First-principles data

YAlBr₆ in #15
functional: r2SCAN+U, at the ground state's structure
estimated E_C − E_5d(Ce³⁺): 1.00 eV

KGd₃O₂NI₃ in #69
functional: PBEsol, at the ground state's structure
estimated E_C − E_5d(Ce³⁺): 0.15 eV

Ca₁₀Ac₅P₄NI₂₀ in #1, site: Ac5
functional: PBEsol, at the ground state's structure
estimated E_C − E_5d(Ce³⁺): 0.27 eV

Na₃YI₂Br₄ in #14
functional: r2SCAN+U, at the ground state's structure
estimated E_C − E_5d(Ce³⁺): 1.06 eV

GdBrF₂ in #166
functional: r2SCAN+U, at the ground state's structure
estimated E_C − E_5d(Ce³⁺): 0.51 eV

LaLuI₆ in #146
functional: r2SCAN+U, at the ground state's structure
estimated E_C − E_5d(Ce³⁺): 0.71 eV

Sr₃P₄O₁₃ (tristrontium tetraphosphate) in #2
functional: r2SCAN+U, at the ground state's structure
estimated E_C − E_5d(Ce³⁺): 1.57 eV

β-Ca2SiO4 in P21/c
functional: PBEsol, at the ground state's structure
estimated E_C − E_5d(Ce³⁺): 0.98 eV